SrRh₂Sn₂ in I4/mmm, no. 139 | r²SCAN | elastic stiffness constant C11 133 GPa | elastic stiffness constant C12 66.5 GPa | elastic stiffness constant C13 59.3 GPa | elastic stiffness constant C33 112 GPa | elastic stiffness constant C44 40.3 GPa | elastic stiffness constant C66 52.7 GPa
YAlTeO6 in P-31c, Mg on Y's site, in the growth that favours it most | r²SCAN with HSE06 band edges (remark: further charges may be stable) | E_f(q = +1, EF = E_VBM) 2.67 eV | E_f(q = 0, EF = E_VBM) 2.34 eV | E_f(q = -1, EF = E_VBM) 3.84 eV
CoSbP in P21/c | r²SCAN | Bader partial charge averaged over Co sites -0.01 e | Bader partial charge averaged over Sb sites 0.41 e | Bader partial charge averaged over P sites -0.39 e
C36 TiCo₂ | r²SCAN | shear modulus 62 GPa
Si(111)–BePd interface | r²SCAN with HSE06 band edges (remark: this method failed its lab check) | electron Schottky barrier 0.52 eV | hole Schottky barrier 0.60 eV
CuPdBr₄ in C2/m, no. 12 | r²SCAN+U+rVV10 | magnetic moment 0.00 μ_B/atom
film of amorphous InPO₄ on GaN | r²SCAN with hybrid band edges (remark: a learned potential made the glass) | valence-band offset ΔEv (hole barrier) 1.969 eV
SiTe in Fm-3m | r²SCAN-L (remark: doubtful: it includes the strain energy of another functional's geometry) | E − E(Cmc21) 316.3 meV atom⁻¹
Ca₂Zn₄S₅Se in P3m1, no. 156 | HSE06 | computed band gap 2.42 eV
Ba₂SrO₃ in Fddd, no. 70, electron carriers | r²SCAN + spin-orbit coupling | Seebeck coefficient α for a doping density of 1e+18/cm³ at 600 K -608 μV K⁻¹ | Seebeck coefficient α for a doping density of 1e+19/cm³ at 600 K -410 μV K⁻¹ | Seebeck coefficient α for a doping density of 1e+20/cm³ at 600 K -218 μV K⁻¹ | Seebeck coefficient α for a doping density of 1e+21/cm³ at 600 K -63 μV K⁻¹
F-43m ZnTe(100) on Pm-3m SrTiO3(100) | r²SCAN+rVV10 with HSE06 band edges | band offset VBM(ZnTe) − VBM(SrTiO₃) 2.06 eV | band offset CBM(ZnTe) − CBM(SrTiO₃) 0.76 eV
Sc4AsSe3 in Cmmm, +2% biaxial strain in the (001) plane | PET-OMat-S (machine-learned potential) | E_strained − E_unstrained 6.492 meV atom⁻¹ | average in-plane normal stress (+ tensile, − compressive) 2.473 GPa
Ga₃Al₂P₂Bi₃ in R3m, no. 160 | PBEsol | density of electronic states g(E) within roughly 0.2 eV on either side of the Fermi level 0.114 states/eV per atom | isotropic shear modulus μ (Hill approximation) 24.96 GPa | Hill-averaged Young's modulus 64.71 GPa | c11 87.78 GPa | c12 39.40 GPa | c13 29.78 GPa
a-Si₃₀.₈Y₃O₆₆.₂ | r²SCAN (remark: a learned potential made the glass) | ΔE_form -2.974 eV/atom
Mg₃GeN in Pm3̄m, no. 221 | r²SCAN | average volume per atom 15.2 Å³/atom
Cu₄Mg₂V₆O₂₁ in P1, no. 1 | r²SCAN+U | energy above the ground-state hull 5 meV atom⁻¹ | density 3.56 g/cm3
CoFePaO6 in P42nm | r²SCAN+U | saturation magnetization 0.68 T
Sn2S3 in P21/m, holes | HSE06 + spin-orbit coupling | Seebeck coefficient α for a doping density of 1e+18/cm³ at room temperature 432 μV K⁻¹ | Seebeck coefficient α for a doping density of 1e+19/cm³ at room temperature 240 μV K⁻¹ | Seebeck coefficient α for a doping density of 1e+20/cm³ at room temperature 93 μV K⁻¹ | Seebeck coefficient α for a doping density of 1e+21/cm³ at room temperature 39 μV K⁻¹
Cmc21 Al4CO4(010) on C2/m Al2O3(100) | r²SCAN+rVV10 | work of separation per unit area 0.65 J m⁻² | shortest film–substrate distance 1.94 angstrom | interface dipole barrier 0.29 eV
Ta3Ni2Ga in Cmcm | r²SCAN | density 13.72 g/cm3 | E_compound − E_competing phases 52 meV atom⁻¹ | E_coh per atom 6.28 eV/atom | total DOS at the Fermi energy 0.61 per eV per atom
KBa2AcS4 in P2/m | r²SCAN+rVV10 | density of states effective mass for electrons 0.67 mₑ | CB effective density of states at room temperature 1.4e+19 cm⁻³ | energy separation between the two lowest conduction bands 1.77 eV | hole effective mass mp* 1.6 mₑ | density of states effective mass of holes 1.9 mₑ | effective density of states in the valence band at room temperature 6.4e+19 cm⁻³
AlSiO₃(OH) in P2₁/c, no. 14 | r²SCAN | lattice vibrational free energy at 50 K 131 meV atom⁻¹ | lattice vibrational free energy at 100 K 130 meV atom⁻¹ | lattice vibrational free energy at 200 K 128 meV atom⁻¹ | lattice vibrational free energy at 298 K 121 meV atom⁻¹ | lattice vibrational free energy at 600 K 74 meV atom⁻¹ | lattice vibrational free energy at 1000 K -35 meV atom⁻¹
LiP5 in Pna21 | r²SCAN + spin-orbit coupling | intrinsic Seebeck coefficient at 900 K with DOS scattering -448 μV K⁻¹
Na4AuTl in Fmmm | r²SCAN | Au 5d electron count per atom (filled states) 9.8 | occupied Au 5d band centre relative to EF -4.40 eV | Tl 6s electron count per atom (filled states) 1.6 | occupied Tl 6s band centre relative to EF -6.30 eV | Tl 6p electron count per atom (filled states) 2.7 | occupied Tl 6p band centre relative to EF -1.13 eV
ZrTa₂Rh in P4mm, no. 99 | r²SCAN | bulk modulus B 187 GPa
ErNiGa₂ in Cmcm, no. 63 | r²SCAN | average self-force constant of Er 121 N/m | average self-force constant of Ni 117 N/m | average self-force constant of Ga 113 N/m
ZnHfF₆ in Fm3̄m, no. 225 | r²SCAN | nearest-neighbour bond length d(Hf–F) 2.00 angstrom | nearest-neighbour bond length d(Zn–F) 2.02 angstrom
TiSnS₄ in I4̄, no. 82 | PBEsol | softest optical mode frequency at q = 0 (negative if unstable) 72.10 cm-1
BaCaBiF in P4/nmm, no. 129 | PBEsol | softest optical mode frequency at q = 0 (negative if unstable) 42.49 cm-1
zirconium carbosulfide in R3m, no. 160 | r²SCAN | imaginary dielectric function ε2 (interband only) at 0.5 eV 21 | imaginary dielectric function ε2 (interband only) at 0.75 eV 39 | imaginary dielectric function ε2 (interband only) at 1 eV 41 | imaginary dielectric function ε2 (interband only) at 1.25 eV 30 | imaginary dielectric function ε2 (interband only) at 1.5 eV 20 | imaginary dielectric function ε2 (interband only) at 2 eV 13
Na₂ScO₆I in R3̄, no. 148 | SOGGA | softest optical mode frequency at q = 0 (negative if unstable) 70.88 cm-1 | orientationally averaged electronic relative permittivity εr,∞ 4.000 | directionally averaged long-wavelength refractive index 2.000 | refractive index difference ne − no 0.016
YNiGa in P6₃/mmc, no. 194 | r²SCAN | average volume per atom 18.5 Å³/atom